## BaMn2Bi2 (I4/mmm)
PBEsol results
volume of the unit cell (10 atoms): 272.7 Å³

## CaB2C6 (No. 42)
HSE06 results
cell volume (Z = 4): 410.0 Å³
volume per atom: 11.39 Å³

## NbCo3NiAg (R3m)
r2SCAN results
remark: doubtful
volume of the unit cell (hexagonal axes, Z = 3): 229.5 Å³

## Cu2InSe2S (Cc)
PET-OMat-S (machine-learned potential) results
volume of the unit cell: 538.3 Å³
number of atoms in the cell: 24
volume per atom: 22.43 Å³

## In6Te2Se3S (No. 8)
PBE+D3(BJ) results
cell volume V: 734.5 Å³
number of formula units Z: 2

## Ba2Fe2O5 (dibarium ferrite) (No. 187)
r2SCAN results
unit-cell volume: 288.5 Å³
number of atoms in the cell: 18

## GaAl2Sb3 (No. 156)
MACE-MPA-0 (machine-learned potential) results
unit cell volume: 179.2 Å³
number of atoms in the cell: 6

## RaPbF4 (P4/nmm)
r2SCAN+rVV10 results
cell volume (12 atoms): 212.4 Å³

## CdGa5O8 (F-43m)
r2SCAN results
cell volume: 625.0 Å³
number of atoms in the cell: 56

## ScIn3S6 (R3)
r2SCAN results
cell volume V (hexagonal axes, Z = 3): 661.5 Å³

## Li2SrNb2O7 (I4/mmm)
MACE-MPA-0+D3(BJ) (machine-learned potential) results
unit cell volume: 288.7 Å³
number of atoms in the cell: 24

## Li2NbSe2Br (No. 194)
HSE06+D3 results
unit cell volume: 204.5 Å³
number of formula units Z: 2

## CoPt2Ni2 (No. 160)
PET-OMat-S (machine-learned potential) results
conventional cell volume (hexagonal axes): 195.7 Å³
number of formula units Z: 3
volume per atom: 13.05 Å³

## CrZrAs2 (No. 164)
r2SCAN+rVV10 results
cell volume V (Z = 1): 74.29 Å³

## LiCuI2 (No. 123)
PBEsol results
conventional cell volume (4 atoms): 93.25 Å³

## Al2InGaTeSe3 (No. 8)
PBE+D3(BJ) results
unit-cell volume: 433.6 Å³
number of atoms in the cell: 16

## Hf3NbZn8 (No. 156)
r2SCAN results
unit-cell volume: 189.2 Å³
number of formula units Z: 1
volume per atom: 15.76 Å³

## TaNbV4 (No. 216)
HSE06 results
cell volume: 354.9 Å³
number of atoms in the cell: 24

## Li6AsO5I (F-43m)
vdW-DF2 results
unit-cell volume (52 atoms): 663.1 Å³
volume per atom: 12.75 Å³

## NaLiNb2Te4 (C2/m)
PET-MAD-S 1.6 (machine-learned potential) results
volume of the conventional unit cell: 387.4 Å³
number of formula units Z: 2

## LiMnO4 (lithium permanganate) (No. 63)
r2SCAN+rVV10 results
unit cell volume (Z = 4): 275.3 Å³

## Li2HfMoO6 (No. 146)
r2SCANh results
volume of the unit cell (hexagonal axes, 30 atoms): 315.9 Å³

## Ir3Pd3Ge2Si (No. 174)
PBEsol results
volume of the conventional unit cell (Z = 1): 131.2 Å³
volume per atom: 14.58 Å³

## MgCdHg2Te4 (No. 121)
HSE06 results
conventional cell volume: 559.1 Å³
number of formula units Z: 2